| formula | symmetry | system | functional | remark | average electron effective mass [m_0] | experiment |
|---|---|---|---|---|---|---|
| Cs2Tl4O7 | P-31m | - | r²SCAN | - | 0.18 | - |
| Pb9O4Br10 | P4/n | - | r2SCAN+rVV10 | - | 1.10 | - |
| KCoI3 | P6_3/mmc | - | r2SCAN+U+rVV10 | - | 11.00 | - |
| NiTeSe2 | P2_1 | - | r2SCAN+rVV10 | - | 0.50 | - |
| Hf2SnS2Se4 | P3m1 | at a pressure of 1 GPa | GLLB-SC | - | 0.47 | - |
| PbB2O3F2 | P31m | - | r2SCAN+rVV10 | - | 0.96 | - |
| Sn3(SO4)2(SeO4)4 | P-1 | - | r2SCAN+rVV10 | - | 0.70 | - |
| AgCdAsO4 | I-4 | - | r²SCAN | - | 0.37 | - |
| SrLuCuSe3 | Cmcm | - | r²SCAN | - | 0.56 | - |
| Ba5Sb4 | Cmce | - | r2SCAN+rVV10 | - | 1.80 | - |
| Na4ThSe4 | C2/m | - | r2SCAN+rVV10 | - | 1.30 | - |
| LiH2SeI | Pmma | - | r2SCAN+rVV10 | - | 0.45 | - |
| rutile tin dioxide | P4_2/mnm | - | r²SCAN | - | 0.21 | electron mass = 0.3 m_e (density-of-states) |
| CsBe4P3 | P4/mmm | - | PBEsol | - | 0.35 | - |
| BaSr2TeS2 | Cc | - | PBEsol | doubtful | 0.40 | - |
| CsGeO6Cl | P312 | -1.6% uniaxial deformation along [11-20] | mBEEF | - | 0.76 | - |
| C10H8I2N2Pt | C2/c | - | r2SCAN+rVV10 | doubtful | 2.80 | - |
| KYPdCl6 | P312 | - | r2SCAN+rVV10 | - | 17.00 | - |
| Ga4PAsSb2 | Amm2 | - | r2SCAN+D4 | - | 0.06 | - |
| PbC2O4 | C2/c | -0.8% biaxial strain in the (010) plane | rev-vdW-DF2 | - | 2.32 | - |
| Mg3Cd2ZnTe6 | P-4m2 | - | HSEsol | - | 0.14 | - |
| C15H18FeLiN | P-1 | - | r2SCAN+rVV10 | - | 11.00 | - |
| Ba4Bi2O | I4mm | - | r2SCAN+rVV10 | - | 0.24 | - |
| AcGaS3 | C2/m | - | r2SCAN+rVV10 | - | 0.52 | - |
| Ag2HfS3 | C2/m | - | r²SCAN | - | 1.30 | - |
| LiIBr2 | P6_3/mmc | - | HSE06 | - | 0.37 | - |
| La3BiSn4O14 | R-3m | - | r²SCAN | - | 0.56 | - |
| K2MgBe2Se4 | C2/m | - | r²SCAN | - | 0.49 | - |
| HgCdS2 | Pna21 | - | r2SCAN+rVV10 | - | 0.10 | - |
| Pb2MgCl6 | P4_2/mnm | - | r2SCAN+rVV10 | - | 1.10 | - |
| strontium carbonate (SrCO3) | Imm2 | - | BEEF-vdW | - | 0.61 | - |
| Li5Cu(PO4)2 | Pm | - | r²SCAN | - | 0.58 | - |